* monoclinic Ni₃Sb₅Te (P2/m): DFT (r2SCAN) average net Bader charge per Ni atom -0.22 e, average net Bader charge per Sb atom 0.17 e, average net Bader charge per Te atom -0.16 e
* orthorhombic C₇H₇NO₄ (Pna2₁): r2SCAN+rVV10 average net Bader charge per C atom 0.27 e, average net Bader charge per H atom 0.16 e, average net Bader charge per O atom -0.84 e, average net Bader charge per N atom 0.35 e
* rhombohedral ordered Cs₀.₅Rb₀.₅GaCl₄ (R-3): r2SCAN+rVV10 average net Bader charge per Cs atom 0.89 e, average net Bader charge per Rb atom 0.89 e, average net Bader charge per Ga atom 1.65 e, average net Bader charge per Cl atom -0.63 e
* YbHgF4 (P4/mmm): DFT (r2SCAN) average net Bader charge per Yb atom 2.18 e, average net Bader charge per Hg atom 0.98 e, average net Bader charge per F atom -0.79 e
* double perovskite Sr₂CuIrO₆: r2SCAN+U average net Bader charge per Sr atom 1.64 e, average net Bader charge per Cu atom 1.28 e, average net Bader charge per Ir atom 2.23 e, average net Bader charge per O atom -1.13 e
* orthorhombic YRu₂BC (Cmcm): DFT (r2SCAN) average net Bader charge per Y atom 1.83 e, average net Bader charge per Ru atom -0.05 e, average net Bader charge per B atom -0.46 e, average net Bader charge per C atom -1.27 e
* Ca4C3S (P1): DFT (r2SCAN) average net Bader charge per Ca atom 1.15 e, average net Bader charge per C atom -0.99 e
* trigonal Li₉Al₄Sn₅ (P-3m1): DFT (r2SCAN) average net Bader charge per Li atom 0.86 e, average net Bader charge per Al atom 0.44 e, average net Bader charge per Sn atom -1.91 e
* monoclinic Rb₂BaCdF₆ (P2₁/c): DFT (r2SCAN) average net Bader charge per Rb atom 0.90 e, average net Bader charge per Ba atom 1.70 e, average net Bader charge per Cd atom 1.49 e, average net Bader charge per F atom -0.83 e
* tetragonal Sr₂La₂Mn₄O₁₁ (I4/mmm): r2SCAN+U average net Bader charge per Sr atom 1.61 e, average net Bader charge per La atom 2.17 e, average net Bader charge per Mn atom 1.75 e, average net Bader charge per O atom -1.32 e
* monoclinic Tl₃LaNp₂Te₆ (C2/m): r2SCAN+rVV10 average net Bader charge per Tl atom 0.49 e, average net Bader charge per La atom 1.71 e, average net Bader charge per Np atom 1.65 e, average net Bader charge per Te atom -1.08 e
* tetragonal CsRb₂OsO₄ (I-4m2): DFT (r2SCAN) average net Bader charge per Cs atom 0.85 e, average net Bader charge per Rb atom 0.86 e, average net Bader charge per Os atom 1.84 e, average net Bader charge per O atom -1.10 e